crystal & symmetry & method & result \\
\hline
HfTaFe$_2$ & P4/mmm & r²SCAN & unscreened Drude plasma energy 3.99 eV; lowest plasmon energy 20.29 eV; α$_s$ (opaque sample) 44 %; visible light transmission (VLT) through a 10 nm film 19 %; mean imaginary dielectric constant ε₂ due to interband transitions at wavelengths of 800 to 2500 nm 28 \\
pyrite-type palladium diantimonide & - & r²SCAN & unscreened Drude plasma energy 2.92 eV; lowest plasmon energy 16.43 eV; plasmonic figure of merit −ε′/ε″ at 633 nm 0.00; α$_s$ (opaque sample) 38 %; visible light transmission (VLT) through a 10 nm film 13 %; mean imaginary dielectric constant ε₂ due to interband transitions at wavelengths of 800 to 2500 nm 39 \\
BaCaMg$_2$In$_2$ & P-3m1 & r²SCAN & unscreened Drude plasma energy 3.13 eV; lowest bare plasma energy over all polarisations 2.81 eV; lowest plasmon energy 10.18 eV; plasmonic figure of merit −ε′/ε″ at 633 nm 0.03; α$_s$ (opaque sample) 46 %; visible light transmission (VLT) through a 10 nm film 30 % \\
NiSn & P6$_3$/mmc & r²SCAN & unscreened Drude plasma energy 7.11 eV; lowest bare plasma energy over all polarisations 5.47 eV; lowest plasmon energy 14.95 eV; α$_s$ (opaque sample) 36 %; visible light transmission (VLT) through a 10 nm film 28 %; hyperbolic bandwidth 0.18 eV \\
Pd$_2$CuZn$_8$ & P-1 & r²SCAN & unscreened Drude plasma energy 7.47 eV; lowest bare plasma energy over all polarisations 6.86 eV; lowest plasmon energy 12.53 eV; plasmonic figure of merit −ε′/ε″ at 633 nm 0.70; α$_s$ (opaque sample) 24 %; visible light transmission (VLT) through a 10 nm film 26 % \\
Sr$_2$AgIn$_4$Ga$_3$ & P-4m2 & r²SCAN & unscreened Drude plasma energy 4.31 eV; lowest bare plasma energy over all polarisations 2.47 eV; lowest plasmon energy 11.58 eV; plasmonic figure of merit −ε′/ε″ at 633 nm 0.18; α$_s$ (opaque sample) 38 %; visible light transmission (VLT) through a 10 nm film 18 % \\
SrPdCd$_2$ & Cmcm & r²SCAN & unscreened Drude plasma energy 4.59 eV; lowest bare plasma energy over all polarisations 3.60 eV; plasmonic figure of merit −ε′/ε″ at 633 nm 0.90; α$_s$ (opaque sample) 33 %; visible light transmission (VLT) through a 10 nm film 40 %; mean imaginary dielectric constant ε₂ due to interband transitions at wavelengths of 800 to 2500 nm 35 \\
BaCaAu$_4$Sn$_2$ & R-3m & r²SCAN & unscreened Drude plasma energy 4.04 eV; lowest bare plasma energy over all polarisations 2.88 eV; lowest plasmon energy 11.32 eV; plasmonic figure of merit −ε′/ε″ at 633 nm 0.84; α$_s$ (opaque sample) 32 %; visible light transmission (VLT) through a 10 nm film 32 % \\
Sc$_2$MgPd$_4$Ga & P4/mmm & r²SCAN & unscreened Drude plasma energy 5.74 eV; lowest bare plasma energy over all polarisations 5.63 eV; lowest plasmon energy 12.05 eV; plasmonic figure of merit −ε′/ε″ at 633 nm 0.42; α$_s$ (opaque sample) 36 %; visible light transmission (VLT) through a 10 nm film 49 % \\
ScMg2Pd & F-43m & r²SCAN & unscreened Drude plasma energy 4.31 eV; lowest plasmon energy 12.31 eV; α$_s$ (opaque sample) 42 %; visible light transmission (VLT) through a 10 nm film 35 %; mean imaginary dielectric constant ε₂ due to interband transitions at wavelengths of 800 to 2500 nm 31 \\
Ba$_2$Ir$_2$GaSn$_3$ & Cm & r²SCAN & unscreened Drude plasma energy 3.34 eV; lowest bare plasma energy over all polarisations 2.24 eV; lowest plasmon energy 12.02 eV; plasmonic figure of merit −ε′/ε″ at 633 nm 0.07; α$_s$ (opaque sample) 48 %; visible light transmission (VLT) through a 10 nm film 40 % \\
Ru5Pt & Amm2 & r²SCAN & unscreened Drude plasma energy 6.12 eV; lowest bare plasma energy over all polarisations 4.80 eV; lowest plasmon energy 10.55 eV; plasmonic figure of merit −ε′/ε″ at 633 nm 0.16; α$_s$ (opaque sample) 26 %; visible light transmission (VLT) through a 10 nm film 7 % \\
GdYbAg$_2$ & Fm-3m & r²SCAN & unscreened Drude plasma energy 4.37 eV; lowest plasmon energy 11.17 eV; plasmonic figure of merit −ε′/ε″ at 633 nm 0.90; α$_s$ (opaque sample) 36 %; visible light transmission (VLT) through a 10 nm film 48 %; mean imaginary dielectric constant ε₂ due to interband transitions at wavelengths of 800 to 2500 nm 30 \\
Sc4PbC2Bi & P-6m2 & r²SCAN & unscreened Drude plasma energy 4.39 eV; lowest bare plasma energy over all polarisations 0.89 eV; lowest plasmon energy 13.82 eV; α$_s$ (opaque sample) 46 %; hyperbolic bandwidth 0.31 eV \\
SrYCuSi$_3$ & Fmmm & r²SCAN & unscreened Drude plasma energy 3.24 eV; lowest bare plasma energy over all polarisations 2.44 eV; lowest plasmon energy 14.32 eV; α$_s$ (opaque sample) 55 %; visible light transmission (VLT) through a 10 nm film 28 %; hyperbolic bandwidth 0.00 eV \\
YTaIr & Imma & r²SCAN & unscreened Drude plasma energy 4.23 eV; lowest bare plasma energy over all polarisations 3.84 eV; lowest plasmon energy 15.74 eV; α$_s$ (opaque sample) 43 %; visible light transmission (VLT) through a 10 nm film 21 %; hyperbolic bandwidth 0.00 eV \\
Rh$_2$ZrAl & I4/mmm & r²SCAN & unscreened Drude plasma energy 4.62 eV; lowest bare plasma energy over all polarisations 1.83 eV; lowest plasmon energy 16.34 eV; α$_s$ (opaque sample) 46 %; visible light transmission (VLT) through a 10 nm film 27 %; hyperbolic bandwidth 0.65 eV \\
Nb2MoCu & P4/mmm & r²SCAN & unscreened Drude plasma energy 5.20 eV; lowest bare plasma energy over all polarisations 5.06 eV; lowest plasmon energy 12.62 eV; plasmonic figure of merit −ε′/ε″ at 633 nm 0.06; α$_s$ (opaque sample) 38 %; visible light transmission (VLT) through a 10 nm film 17 % \\
KAgPb2 & Cmcm & r²SCAN & unscreened Drude plasma energy 3.27 eV; lowest bare plasma energy over all polarisations 2.71 eV; lowest plasmon energy 10.03 eV; α$_s$ (opaque sample) 47 %; visible light transmission (VLT) through a 10 nm film 23 %; hyperbolic bandwidth 0.00 eV \\
Y2Pd4Zn5 & Fmmm & r²SCAN & unscreened Drude plasma energy 3.82 eV; lowest bare plasma energy over all polarisations 3.10 eV; lowest plasmon energy 11.72 eV; plasmonic figure of merit −ε′/ε″ at 633 nm 0.52; α$_s$ (opaque sample) 37 %; visible light transmission (VLT) through a 10 nm film 36 % \\
ZrCuAgZn & F-43m & r²SCAN & unscreened Drude plasma energy 4.05 eV; lowest plasmon energy 12.83 eV; plasmonic figure of merit −ε′/ε″ at 633 nm 0.09; α$_s$ (opaque sample) 47 %; visible light transmission (VLT) through a 10 nm film 35 %; mean imaginary dielectric constant ε₂ due to interband transitions at wavelengths of 800 to 2500 nm 29 \\
CaMg$_2$Zn & Cmcm & r²SCAN & unscreened Drude plasma energy 5.07 eV; lowest bare plasma energy over all polarisations 4.45 eV; lowest plasmon energy 10.59 eV; plasmonic figure of merit −ε′/ε″ at 633 nm 0.87; α$_s$ (opaque sample) 25 %; visible light transmission (VLT) through a 10 nm film 24 % \\
Zr4Ni7Ge6 & Im-3m & r²SCAN & unscreened Drude plasma energy 2.46 eV; lowest plasmon energy 17.66 eV; α$_s$ (opaque sample) 47 %; visible light transmission (VLT) through a 10 nm film 23 %; mean imaginary dielectric constant ε₂ due to interband transitions at wavelengths of 800 to 2500 nm 25 \\
SrV2SbO8 & C2/m & r2SCAN+U & unscreened Drude plasma energy 1.45 eV; lowest bare plasma energy over all polarisations 0.48 eV; lowest plasmon energy 8.66 eV; onset of interband transitions 0.59 eV; α$_s$ (opaque sample) 82 %; visible light transmission (VLT) through a 10 nm film 85 % \\
La7Bi & Fm-3m & r²SCAN & unscreened Drude plasma energy 2.99 eV; lowest plasmon energy 9.82 eV; plasmonic figure of merit −ε′/ε″ at 633 nm 0.70; α$_s$ (opaque sample) 27 %; visible light transmission (VLT) through a 10 nm film 24 %; mean imaginary dielectric constant ε₂ due to interband transitions at wavelengths of 800 to 2500 nm 71 \\
RbMnSe$_2$ & I-4m2 & r2SCAN+rVV10 & unscreened Drude plasma energy 2.33 eV; lowest bare plasma energy over all polarisations 1.30 eV; lowest plasmon energy 1.54 eV; width of the transparency window above the plasmon 1.10 eV; α$_s$ (opaque sample) 71 %; visible light transmission (VLT) through a 10 nm film 94 % \\
MgNb$_2$Ir$_2$ & P4/mbm & r²SCAN & unscreened Drude plasma energy 3.58 eV; lowest bare plasma energy over all polarisations 3.38 eV; lowest plasmon energy 13.60 eV; α$_s$ (opaque sample) 43 %; visible light transmission (VLT) through a 10 nm film 18 %; hyperbolic bandwidth 0.00 eV \\
SrNi3 & R-3m & r²SCAN & unscreened Drude plasma energy 4.06 eV; lowest bare plasma energy over all polarisations 1.94 eV; lowest plasmon energy 7.17 eV; plasmonic figure of merit −ε′/ε″ at 633 nm 0.23; α$_s$ (opaque sample) 43 % \\
AgAu2Zn8 & Immm & r²SCAN & unscreened Drude plasma energy 7.17 eV; lowest bare plasma energy over all polarisations 6.50 eV; lowest plasmon energy 11.44 eV; plasmonic figure of merit −ε′/ε″ at 633 nm 1.1; α$_s$ (opaque sample) 24 %; visible light transmission (VLT) through a 10 nm film 21 % \\
Fe3Sn2S2 & R-3m & r²SCAN & unscreened Drude plasma energy 3.98 eV; lowest bare plasma energy over all polarisations 3.64 eV; lowest plasmon energy 18.57 eV; α$_s$ (opaque sample) 50 %; visible light transmission (VLT) through a 10 nm film 29 %; hyperbolic bandwidth 0.00 eV \\
Sr$_4$Zn$_3$Si & Pmm2 & r²SCAN & unscreened Drude plasma energy 2.69 eV; lowest bare plasma energy over all polarisations 1.29 eV; lowest plasmon energy 10.27 eV; plasmonic figure of merit −ε′/ε″ at 633 nm 0.48; α$_s$ (opaque sample) 44 %; visible light transmission (VLT) through a 10 nm film 48 % \\
SrPt$_2$Ga$_2$ & I4/mmm & r²SCAN & unscreened Drude plasma energy 4.18 eV; lowest bare plasma energy over all polarisations 3.65 eV; lowest plasmon energy 13.89 eV; plasmonic figure of merit −ε′/ε″ at 633 nm 0.34; α$_s$ (opaque sample) 37 %; visible light transmission (VLT) through a 10 nm film 29 % \\